DFT results

TlAg2MoCl6 in R-3 by r2SCAN+U+rVV10 => E$_{f}$ -0.98 eV/atom
Y$_{4}$Cu$_{2}$ZnAl in R$\bar{3}$m by DFT-r2SCAN => imaginary dielectric function ε$_{2}$ (interband only) at 3 eV 11, imaginary dielectric function ε$_{2}$ (interband only) at 5 eV 5.8
NaCa$_{3}$SbO$_{6}$ in R$\bar{3}$c by DFT-r2SCAN => hole effective mass m$_{h}$* in the (001) plane 3.0 m_e, c-axis hole mass m$_{h}$,c 4.7 m_e
Sr4Ni2O7 in C2/m, (100) surface by DFT-r2SCAN => work function Φ 3.14 eV
Zr1.25La3.75Si4 in P41212, random alloy by DFT-r2SCAN => mixing energy 109.7 meV per atom, regular-solution interaction parameter 1.054 eV per shared site, total spin moment per atom 0.05 μ_B/atom, density 5.36 g/cc, excess volume relative to Vegard's law 0.4 %
Zn0.5Cd0.5Se/InP on InP(110) by HSE06 + SOC => valence-band offset (first layer minus the second layer) -0.424 eV, theoretical band gap E$_{g}$ of the first layer 1.75 eV, theoretical band gap E$_{g}$ of the second layer 1.38 eV
AgMgIn4Se8 in R3m by r2SCAN+rVV10 (remark: metallic, and in good metals electrons carry most of the heat) => bulk-to-shear modulus ratio 6.25, speed of longitudinal sound waves 3.63 km s⁻¹, S-wave velocity V$_{S}$ 1.32 km s⁻¹, Debye velocity 1.50 km s⁻¹, θ$_{D}$ 151 K, κ$_{L}$,min 0.40 W m-1 K-1
PuGa$_{6}$ in P4/nbm by DFT-r2SCAN => volume-normalized absorption cross section of a small nanosphere in water (400–700 nm) 8.9 μm²/μm³, volume-normalized absorption cross section of a small nanosphere in water (700–1350 nm) 3.2 μm²/μm³